Calculated properties

[r²SCAN] ScMoC2 (space group P63/mmc): unit cell volume = 88.61 Å³, number of formula units Z = 2
[MACE-MPA-0 (machine-learned potential)] Lu2O2Se (space group P-3m1): unit cell volume = 81.05 Å³, number of atoms in the cell = 5
[r2SCAN+rVV10] KCuIrBr6 (space group C2): unit cell volume = 531.2 Å³, number of formula units Z = 2
[r²SCAN] Ti2CIn (space group P63/mmc): unit cell volume = 120.1 Å³, number of atoms in the cell = 8
[PBEsol] WC-type MoN (space group P-6m2): unit cell volume = 19.75 Å³, number of atoms in the cell = 2
[r2SCAN+D3(BJ)-ATM+SOC] Li2ThBr2I4 (space group C2/m): unit cell volume (18 atoms) = 719.7 Å³
[r2SCAN+rVV10] BaPbSi2O6 (space group P21): unit cell volume (20 atoms) = 308.0 Å³
[MACE-MPA-0 (machine-learned potential)] PbCdSe2 (space group I4/mcm): unit cell volume = 419.4 Å³, number of formula units Z = 4, volume per atom = 26.21 Å³
[r²SCAN] NiAs-type BaO (space group P63/mmc): unit cell volume (4 atoms) = 82.17 Å³, volume per atom = 20.54 Å³
[r2SCAN+rVV10] Hf3TiN2Cl4 (space group P3m1): unit cell volume (10 atoms) = 167.8 Å³
[r²SCAN] Zn3PBrI2 (space group Pm): unit cell volume (7 atoms) = 201.6 Å³
[PBE] TaCo6In (space group P63/mmc): unit cell volume = 201.6 Å³, number of atoms in the cell = 16
[PBEsol] Y4N2Te3 (space group C2/m): unit cell volume (Z = 2) = 449.8 Å³
[MACE-MPA-0 (machine-learned potential)] Ba2LaBiO6 (space group Fm-3m): unit cell volume (40 atoms) = 710.8 Å³
[r2SCAN+rVV10] Li4SnSe4 (space group Pnma): unit cell volume = 812.2 Å³, number of atoms in the cell = 36
[r²SCAN] Sr2FeIr4Ge3 (space group P-4m2): unit cell volume (Z = 1) = 186.2 Å³, volume per atom = 18.62 Å³
[HISS] MnCo (space group Pm-3m) (remark: doubtful): unit cell volume (Z = 1) = 30.51 Å³
[r²SCAN] Zr5Ti4 (space group P6/mmm): unit cell volume = 187.8 Å³, number of formula units Z = 1
[HSE06] AgCuAl2Te4 (space group I-42m): unit cell volume = 466.1 Å³, number of atoms in the cell = 16, volume per atom = 29.13 Å³
[BLYP] beta-LiAl (space group Fd-3m): unit cell volume (Z = 8) = 269.1 Å³
[SevenNet-l3i5 (machine-learned potential)] CaGaPb (space group P63/mmc): unit cell volume (Z = 4) = 328.8 Å³
[r²SCAN] Mn5Ru (space group Cmmm) (remark: doubtful: it relaxed to a cell whose proportions differ from the given one's by over 8%): unit cell volume (12 atoms) = 162.3 Å³
[PET-OMat-S (machine-learned potential)] RuV2NbO8 (space group Cm): unit cell volume (24 atoms) = 308.2 Å³, volume per atom = 12.84 Å³
[WC] Ge3STe2 (space group P-3m1): unit cell volume (Z = 1) = 144.4 Å³
[r2SCAN+D3(BJ)] TaS2 (space group P42/mnm): unit cell volume = 119.4 Å³, number of formula units Z = 2
[PBE+U] Mn2WO6 (space group Cmce): unit cell volume (36 atoms) = 415.4 Å³
[optB86b-vdW] CaMg2Bi2 (space group P-3m1): unit cell volume = 148.8 Å³, number of atoms in the cell = 5
[r2SCAN+rVV10] Ba4Al4Ge3Si (space group P63/mmc): unit cell volume = 669.4 Å³, number of formula units Z = 2
[PET-MAD-S 1.6 (machine-learned potential)] AuCuSn2 (space group P-3m1): unit cell volume = 82.87 Å³, number of atoms in the cell = 4
[r²SCAN] La4GeP (space group P4/mmm): unit cell volume (6 atoms) = 184.2 Å³
[r²SCAN] Na2LiAuSe2 (space group Ibam): unit cell volume = 564.5 Å³, number of formula units Z = 4
[SevenNet-l3i5 (machine-learned potential)] Mn4Al4SiGe3 (space group I4mm): unit cell volume = 352.2 Å³, number of atoms in the cell = 24